Computed values

compound	space group	case	method	result
Al5As2PSe3	Pmm2, orthorhombic	for T = 600 K	DFT-r2SCAN	lattice contribution to the thermal conductivity parallel to a 9.2 W/(m·K); lattice thermal conductivity along the b axis 4.6 W/(m·K); lattice thermal conductivity along [001] 5.1 W/(m·K)
HfP2S6	P42/m	at 300 K	DFT-r2SCAN	lattice thermal conductivity 1.4 W/(m·K); lattice contribution to thermal conductivity in the isotopically pure limit 1.4 W/(m·K); lattice contribution to the thermal conductivity with 100 nm grains 0.93 W/(m·K); lattice thermal diffusivity (D_lat) 0.99 mm²/s; volumetric heat capacity at constant volume 1.44 MJ/(m³ K); heat-capacity-weighted mean anharmonic linewidth relative to frequency (%) 4.0
Sr2CoInO5	Cmc21, orthorhombic	for T = 600 K	r2SCAN+U	lattice thermal conductivity 1.7 W/(m·K); lattice contribution to thermal conductivity in the isotopically pure limit 1.7 W/(m·K); lattice contribution to the thermal conductivity with 100 nm grains 1.6 W/(m·K); lattice thermal diffusivity (D_lat) 0.60 mm²/s; volumetric heat capacity at constant volume 2.91 MJ/(m³ K); heat-capacity-weighted mean anharmonic linewidth relative to frequency (%) 7.8
Zn3BeS4	P-43m, cubic	for T = 300 K	DFT-r2SCAN	lattice thermal conductivity 18 W/(m·K); lattice contribution to thermal conductivity in the isotopically pure limit 19 W/(m·K); lattice contribution to the thermal conductivity with 100 nm grains 7.2 W/(m·K); lattice thermal diffusivity (D_lat) 9.1 mm²/s; volumetric heat capacity at constant volume 1.97 MJ/(m³ K); heat-capacity-weighted mean anharmonic linewidth relative to frequency (%) 0.83
CdI2-type vanadium diiodide	-	for T = 600 K	r2SCAN+U+rVV10	lattice contribution to the thermal conductivity parallel to a 5.0 W/(m·K); lattice thermal conductivity along the b axis 5.0 W/(m·K); lattice thermal conductivity along [001] 0.46 W/(m·K)
TmCuW2O8	P2/c	at 300 K	DFT-r2SCAN	lattice contribution to the thermal conductivity parallel to a 2.4 W/(m·K); lattice thermal conductivity along the b axis 1.1 W/(m·K); lattice thermal conductivity along [001] 1.7 W/(m·K)
La2ScAlO6	P21/c, monoclinic	for T = 300 K	DFT-r2SCAN	lattice thermal conductivity 4.8 W/(m·K); lattice contribution to thermal conductivity in the isotopically pure limit 4.8 W/(m·K); lattice contribution to the thermal conductivity with 100 nm grains 3.4 W/(m·K); lattice thermal diffusivity (D_lat) 1.8 mm²/s; volumetric heat capacity at constant volume 2.68 MJ/(m³ K); heat-capacity-weighted mean anharmonic linewidth relative to frequency (%) 2.4
MnPdTeO6	P-31c, trigonal	for T = 600 K	r2SCAN+U	lattice contribution to the thermal conductivity parallel to a 7.5 W/(m·K); lattice thermal conductivity along the b axis 7.5 W/(m·K); lattice thermal conductivity along [001] 2.9 W/(m·K)
6H hexagonal perovskite Ba3Cr2MoO9	-	for T = 600 K	r2SCAN+U	lattice thermal conductivity 3.3 W/(m·K); lattice contribution to thermal conductivity in the isotopically pure limit 3.3 W/(m·K); lattice contribution to the thermal conductivity with 100 nm grains 2.5 W/(m·K); lattice thermal diffusivity (D_lat) 1.1 mm²/s; volumetric heat capacity at constant volume 2.95 MJ/(m³ K); heat-capacity-weighted mean anharmonic linewidth relative to frequency (%) 2.9
RbCrCl3	P-1	at 300 K	r2SCAN+U+rVV10	lattice thermal conductivity 0.68 W/(m·K); lattice contribution to thermal conductivity in the isotopically pure limit 0.68 W/(m·K); lattice contribution to the thermal conductivity with 100 nm grains 0.62 W/(m·K); lattice thermal diffusivity (D_lat) 0.44 mm²/s; volumetric heat capacity at constant volume 1.52 MJ/(m³ K); heat-capacity-weighted mean anharmonic linewidth relative to frequency (%) 8.0
SbBO4	I41/amd, tetragonal	for T = 600 K	DFT-r2SCAN	lattice thermal conductivity 11 W/(m·K); lattice contribution to thermal conductivity in the isotopically pure limit 11 W/(m·K); lattice contribution to the thermal conductivity with 100 nm grains 7.8 W/(m·K); lattice thermal diffusivity (D_lat) 2.7 mm²/s; volumetric heat capacity at constant volume 3.94 MJ/(m³ K); heat-capacity-weighted mean anharmonic linewidth relative to frequency (%) 2.3
Ba2SrY2Cu2PtO10	C2/m	at 600 K	DFT-r2SCAN	lattice contribution to the thermal conductivity parallel to a 2.1 W/(m·K); lattice thermal conductivity along the b axis 2.4 W/(m·K); lattice thermal conductivity along [001] 2.0 W/(m·K)
K2AgP	Cmcm, orthorhombic	for T = 300 K	r2SCAN+rVV10	lattice thermal conductivity 1.9 W/(m·K); lattice contribution to thermal conductivity in the isotopically pure limit 1.9 W/(m·K); lattice contribution to the thermal conductivity with 100 nm grains 1.6 W/(m·K); lattice thermal diffusivity (D_lat) 1.3 mm²/s; volumetric heat capacity at constant volume 1.45 MJ/(m³ K); heat-capacity-weighted mean anharmonic linewidth relative to frequency (%) 2.7
Na5Er4Si4O16F	I-4, tetragonal	for T = 300 K	DFT-r2SCAN	lattice contribution to the thermal conductivity parallel to a 1.7 W/(m·K); lattice thermal conductivity along the b axis 1.7 W/(m·K); lattice thermal conductivity along [001] 2.4 W/(m·K)
Sm4Ge3S12	R3c, rhombohedral	for T = 300 K	DFT-r2SCAN	lattice contribution to the thermal conductivity parallel to a 0.41 W/(m·K); lattice thermal conductivity along the b axis 0.41 W/(m·K); lattice thermal conductivity along [001] 0.78 W/(m·K)
CsAuTe	Pmma, orthorhombic	for T = 300 K	r2SCAN+rVV10	lattice contribution to the thermal conductivity parallel to a 0.64 W/(m·K); lattice thermal conductivity along the b axis 0.31 W/(m·K); lattice thermal conductivity along [001] 0.39 W/(m·K)